Computed values

| Compound | Symmetry | System | Method | Remark | Result |
|---|---|---|---|---|---|
| KLaSe₄ | P4/nbm, no. 125 | - | r2SCAN+rVV10 | - | electron DOS mass m_de 2.5 m0; effective density of states in the conduction band at room temperature 1e+20 cm⁻³; gap to the next-higher conduction band 0.21 eV; hole effective mass 0.60 m0; hole density-of-states effective mass 1.2 m0; effective density of states at the valence band edge at room temperature 3.1e+19 cm⁻³ |
| Ge-I | - | N–N complex (NGe–NGe) | HSE06 | shallow levels aren't counted | only stable defect charge 0 e |
| O₄SrTe | Pbcn, no. 60 | vacant O site (VO), 8d site (0.21, 0.33, 0.13) | HSE06 | further charges may be stable | E(+/2+) - E_VBM 1.54 eV; E_CBM - E(+/2+) 2.78 eV; E(0/+) - E_VBM 1.67 eV; E_CBM - E(0/+) 2.65 eV |
| Pt₂S₆Sn | C2/m, no. 12 | native Pt interstitial (Ptᵢ), at the chemical potential limit most favorable to the defect | r2SCAN+rVV10 with HSE06 band edges | - | charge-state +1 formation energy (E_F at the VB maximum) 0.96 eV; charge-state 0 formation energy (E_F at the VB maximum) 1.92 eV; charge-state -1 formation energy (E_F at the VB maximum) 3.95 eV |
| GeNaNbO₅ | P2₁/c, no. 14 | - | r2SCAN | - | rms vibrational amplitude of Nb in the a direction at 298 K 0.073 Å; u_rms(Nb) along b at 298 K 0.068 Å; 298 K rms displacement ⟨u_c²⟩^(1/2) of niobium atoms 0.067 Å; rms vibrational amplitude of O in the a direction at 298 K 0.094 Å; u_rms(O) along b at 298 K 0.091 Å; 298 K rms displacement ⟨u_c²⟩^(1/2) of oxygen atoms 0.098 Å |
| Os₃Ta/Al₂O₃ stack | - | - | r2SCAN with HSE06 band edges | a learned potential made the glass; doubtful | E_F − E_v at the interface 3.887 eV |
| Al₅Ca | P6/mmm, no. 191 | - | r2SCAN | - | bandwidth of hyperbolic dispersion 0.00 eV; average imaginary part of the interband relative permittivity (800–2500 nm) 58 |
| AcCd₅ | P6/mmm, no. 191 | - | r2SCAN | - | CIE L* 86; colour parameter a* -3; colour coordinate b* -1; CIE 1976 a,b chroma 3 |
| LiRe2Al | F-43m | (221) surface | r2SCAN | - | E_surf 2.43 J m-2 |
| Ba₂CeO₆Pt | Fm3̄m, no. 225 | - | r2SCAN | - | Fröhlich polaron coupling constant for holes 2.89; hole polaron binding energy 143 meV; mean energy of the longitudinal polar phonons 48 meV |
| C₄La₃Ni | C2/m, no. 12 | - | r2SCAN | - | main component V_zz of the EFG tensor at Ni -5.07 ×10²¹ V/m²; (V_xx − V_yy)/V_zz at the Ni site 0.33; abs(C_Q) for Ni 19.9 MHz; Ni NQR frequency ν_NQR (highest line) 10.1 MHz |
| AuAlClBr3 | P1 | - | r2SCAN+D3(BJ) | - | cell volume per atom 31.0 A^3/atom |
| AlC₄HfTa₂ | Pmmm, no. 47 | - | PET-OMAD-S (machine-learned potential) | - | incompressibility 274 GPa |
| Al₁₂CrFe | Amm2, no. 38 | - | r2SCAN | - | minimum Fe–Al interatomic distance 2.40 Å; minimum Cr–Al interatomic distance 2.46 Å |
| CoIr | Pmmn, no. 59 | - | r2SCAN | - | ω_p 4.90 eV; rms electron group velocity at E_F 3.31 ×10⁵ m/s; ρ_0λ product 7.61 ×10⁻¹⁶ Ω m²; minimum unscreened plasma frequency 3.94 eV; Drude plasma energy (maximum over directions) 5.96 eV; product of bulk resistivity and mean free path (ρ_0λ) along the optimal axis 5.48 ×10⁻¹⁶ Ω m² |
| AgCa₃O | Pm3̄m, no. 221 | - | r2SCAN | - | net spin moment 0.00 μ_B/atom |
| SrCaNF | R3m | - | r2SCAN shifted to the HSE06 gap | - | static refractive index n(0) 2.04; clamped-ion dielectric permittivity ε(∞) 4.15; real refractive index (589 nm) 2.15; zero-frequency electronic birefringence Δn(0) 0.004; double refraction for 589 nm light 0.011; Abbe number 10 |
| CrRh₂Sn | P4/mmm, no. 123 | - | r2SCAN | - | ρ × λ (worst axis) 16.4 ×10⁻¹⁶ Ω m² |
| CuPtZr₄ | P4/mmm, no. 123 | - | r2SCAN | - | cell volume per atom 19.7 A^3/atom |
| Ga₅P₃Se₃ | Pmm2, no. 25 | Se on the P site (SeP), Wyckoff position 2g (0, 0.17, 0.25), chemical potential limit giving the lowest defect formation energy | r2SCAN with HSE06 band edges | further charges may be stable | charge-state +1 formation energy (E_F at the VB maximum) -0.01 eV |
| CaGeO₅Si | C2/c, no. 15 | evaluated at temperature T = 600 K | r2SCAN | - | a-axis lattice thermal conductivity of a single 100 nm grain 3.0 W m-1 K-1; lattice thermal conductivity along the b axis within a single 100 nm grain 3.5 W m-1 K-1; lattice contribution to the thermal conductivity along c within one grain of size 100 nm 3.0 W m-1 K-1 |
| NiTe₄Zr₂ | Cm, no. 8 | - | r2SCAN+rVV10 | - | Bader volume averaged over Ni sites 14.6 Å³; Bader volume averaged over Zr sites 15.1 Å³; Bader volume averaged over Te sites 34.3 Å³ |
| YSb/ZnSe(001) interface | - | - | r2SCAN with HSE06 band edges | this method failed a lab check: a barrier's change between two contacts on one III–V crystal; this method failed a lab check: a barrier's change between two nitrides or other such compounds on Si or Ge | E_c − E_F at the interface -0.11 eV; E_F − E_v at the interface 2.40 eV |
| ilmenite-type MnGeO3 | R-3 | (0001) surface | r2SCAN+U | - | E_surf 0.81 J m-2 |
| Li₃NbO₄ | I4/mmm, no. 139 | -1.5% (110) biaxial strain | vdW-DF2 | - | calculated smallest valence-to-conduction band gap at the same k-point 1.148 eV |
| NpO₆SrTi | P3̄1c, no. 163 | - | r2SCAN | - | μ_0M 0.088 T |
| BaMg₃ | Cmcm, no. 63 | - | r2SCAN | metallic, and in good metals electrons carry most of the heat | bulk/shear modulus ratio 2.22; longitudinal sound velocity 3.70 km s⁻¹; speed of sound (transverse waves) 1.96 km s⁻¹; average sound velocity 2.19 km s⁻¹; Debye temperature 205 K; minimum phonon thermal conductivity 0.42 W m-1 K-1 |
| O₄SnZr | C2/c, no. 15 | evaluated at temperature T = 600 K | r2SCAN | - | frequency at which the normalised accumulated lattice thermal conductivity reaches 50% 80 cm-1; frequency at which the normalised accumulated lattice thermal conductivity reaches 90% 334 cm-1 |
| CuLa₅Zn₄ | P4/mmm, no. 123 | - | r2SCAN | - | main component V_zz of the EFG tensor at Cu -0.36 ×10²¹ V/m²; (V_xx − V_yy)/V_zz at the Cu site 0.00; abs(C_Q) for Cu 1.93 MHz; Cu NQR frequency ν_NQR (highest line) 0.966 MHz |
| Ag2Ta4O11 | R-3c | Ti on Ta's site, site 18e at 0.36 0 0.25, in equilibrium with the phases into which the crystal would decompose | r2SCAN with HSE06 band edges | further charges may be stable | defect formation energy at mid-gap 0.14 eV |
| SnS on ZrNCl | - | - | r2SCAN+rVV10 with HSE06 band edges | unreliable, as it has next to no gap | conduction band lineup (top layer measured from the bottom layer) 1.58 eV |
| AlFe₂GaHf₂Ir₂ | P4̄m2, no. 115 | - | LAK | - | calculated bandgap energy 0.63 eV |